First-principles data

Formula; Space group; Case; Method; Remark; Result
trigonal TiHfAu; No. 164; -; HSE06; -; heat of formation -0.1 eV per atom
CaCo(AsO4)(OH); P212121; -; r2SCAN+U; -; "zz component of the Ca electric-field-gradient tensor in its principal axis system -3.30 ×10²¹ V/m²; quadrupole asymmetry parameter for calcium 0.25; magnitude of the Ca quadrupole coupling constant 3.26 MHz; highest ν_NQR(Ca) 0.693 MHz; zz component of the Co electric-field-gradient tensor in its principal axis system 9.78 ×10²¹ V/m²; quadrupole asymmetry parameter for cobalt 0.49"
LiAuS; Fddd; -; r2SCAN; -; specific heat c_v at 298 K 0.288 J g⁻¹ K⁻¹
monoclinic TeS2; No. 5; electron transport; HSE06 + spin-orbit coupling; -; "maximum PF/τ at 300 K 9.1 ×10¹⁰ W/(m K² s); maximum PF/τ at 600 K 31 ×10¹⁰ W/(m K² s); maximum PF/τ at 900 K 56 ×10¹⁰ W/(m K² s)"
MgPt8In2; Immm; -; r2SCAN; -; mean imaginary part of the interband dielectric function from 800 to 2500 nm 47
monoclinic La2ScAlS6(010) surface; No. 14; S-terminated, with S and La beneath, from the bulk band edges; r2SCAN; -; E_vac − E_VBM 6.3 eV
Ca2PtSn2; C2/m; -; r2SCAN; -; "shortest Pt–Sn bond length 2.67 Å; shortest Ca–Pt bond length 3.18 Å; shortest Ca–Sn bond length 3.22 Å"
tetragonal Fe5AlSi4; No. 123; point defect Zn_i; r2SCAN; with the framework broken; Zn binding energy (one added atom) -6.91 eV
triclinic Li2CaRuCl8; No. 2; -; r2SCAN+rVV10 shifted to the HSE06 gap; -; "refractive index extrapolated to infinite wavelength 1.94; high-frequency dielectric constant ε_∞ 3.78; refractive index n (λ = 589 nm) 2.29; long-wavelength Δn 0.158; birefringence (λ = 589 nm) 0.713; photon energy at which the direct absorption coefficient reaches 1 μm⁻¹ 2.09 eV"
triclinic KCdGeAs2; No. 2; -; r2SCAN; -; "hydrogenic donor ionization energy E_D 44.0 meV; a_B* of a hydrogen-like donor 11.8 Å; ε_static (point-charge screening) 13.8"
orthorhombic Li3AuS2; No. 72; -; r2SCAN; -; "shortest Au–S bond length 2.32 Å; shortest Li–S bond length 2.47 Å"
tetragonal Ti5PdPt2; No. 115; -; r2SCAN; -; "Ti–Ti nearest-neighbor distance 2.43 Å; shortest Ti–Pd bond length 2.52 Å; shortest Ti–Pt bond length 2.73 Å"
tetragonal MnPd9Cu2; No. 123; -; r2SCAN; -; "unscreened plasma frequency 5.64 eV; rms electron group velocity at E_F 4.44 ×10⁵ m/s; resistivity–mean free path product (ρλ) 8.65 ×10⁻¹⁶ Ω m²; minimum unscreened plasma frequency 5.53 eV; maximum plasma energy ħω_p 5.69 eV; electrical resistivity times electron mean free path (ρ·λ) for transport along the best axis 8.50 ×10⁻¹⁶ Ω m²"
monoclinic Sr2GaIrO6; No. 12; -; r2SCAN; the magnetic order is undecided; net magnetic moment μ 0.0 μB/atom
cubic NaAg3HfO4; No. 215; -; PBEsol; -; near-Fermi-level density of states (DOS, window half-width ≈ 0.2 eV) 0.203 states/eV per atom
triclinic MgMoO4·H2O; No. 2; point defect H_i; r2SCAN with HSE06 band edges; -; "trap level E_t − E_v (1+/0) 4.24 eV; trap depth E_c − E_t (1+/0) 1.46 eV"